First-principles data

At the r2SCAN+U level, InGa2NpI6 [R3] shows a principal EFG component Vzz at the In site of 0.60 ×10²¹ V/m², a (Vxx − Vyy)/Vzz at the In site of 0.00, a magnitude of e²qQ/h at the In site of 11.1 MHz and a maximum indium nuclear quadrupole resonance (NQR) frequency of 1.86 MHz.
According to r²SCAN, Mg3Zr2Pt2 [R-3m] has a Zr 4d PDOS at EF (states/eV/Zr atom) of 0.88 and a Pt 5d PDOS at EF (states/eV/Pt atom) of 0.10.
At the r²SCAN level, TlAgZrF6 [P312] shows an average Bader volume of Tl of 32.7 Å³, an average Bader volume of Ag of 21.7 Å³, an average Bader volume of Zr of 9.9 Å³ and an average Bader volume of F of 17.4 Å³.
At the r2SCAN with HSE06 band edges level, the TiAl2/H-terminated diamond (110) interface (remark: this method failed its lab check) shows a barrier height ΦBn of 4.91 eV and a barrier height ΦBp of 0.38 eV.
At the r2SCAN+U level, BaLa7Mn8O24 [Pm-3m] shows a Ba 5d PDOS at EF (states/eV/Ba atom) of 0.002, a La 5d PDOS at EF (states/eV/La atom) of 0.002, a La 4f PDOS at EF (states/eV/La atom) of 0.002, a Mn 3d PDOS at EF (states/eV/Mn atom) of 0.20 and an O 2p PDOS at EF (states/eV/O atom) of 0.049.
At the r²SCAN level, LiB15 [Imma] shows an interband contribution to ε2 at 3 eV of 5.1 and an interband contribution to ε2 at 5 eV of 6.9.
At the EAM (force field) level, the (101) surface of Ag7Cu3 [P4/mmm] (8.5 Å film) shows a surface formation energy of 1.12 J m⁻².
According to r²SCAN, PdAu2Bi [F-43m] has a DOS at EF of 0.24 per eV per atom.
According to r²SCAN, NaAgPdCl6 [P42nm] has an atomic volume of 23.8 Å³/atom.
According to r²SCAN, ScPt2Sn [Pmmn] has an average Bader volume of Sc of 9.9 Å³, an average Bader volume of Pt of 21.6 Å³ and an average Bader volume of Sn of 17.1 Å³.
At the r²SCAN level, Au12Ge [Im-3] shows a lattice parameter a of 7.748 Å, a mass per unit volume of 17.39 g cm⁻³, an average distance from each atom to its closest neighbor of 2.816 Å and a separation of the closest pair of atoms of 2.816 Å.
According to r2SCAN+U, a V_Ba^0 center in Ba2MnO3 [C2/c] (Wyckoff position 8f (0.23, 0.21, 0.35), in the Ba-rich limit) has a variation of the total magnetic moment of 0.0 μ_B.
At the PET-OMAD-S (machine-learned potential) level, ZrNbSe4 [I-4m2] (-1% uniaxial deformation along [001]) shows an atomic volume of 22.6 Å³/atom.
At the r2SCAN and HSE06 level, Li2NbF6 [P-31m] shows a frequency of the most intense IR-active phonon of 324 cm-1, an intensity of the strongest IR band of 1142 km/mol, a total IR intensity of 3435 km/mol and a wavenumber of the highest-lying longitudinal polar phonon of 661 cm-1.
According to r2SCAN+U shifted to the HSE06 gap, Rb2CdNiF6 [Fm-3m] has a long-wavelength refractive index of 1.53, a high-frequency dielectric constant of 2.33, a refractive index n (λ = 589 nm) of 1.54, a V-number of 74, a direct optical absorption onset E_onset at 1 μm⁻¹ of 6.21 eV and a computed absorption edge offset above Eg of 0.75 eV.
According to r²SCAN, Sr4Au2N [I4/mmm] has a Sr 4d PDOS at EF (states/eV/Sr atom) of 0.39, an Au 5d PDOS at EF (states/eV/Au atom) of 0.020 and a N 2p PDOS at EF (states/eV/N atom) of 0.18.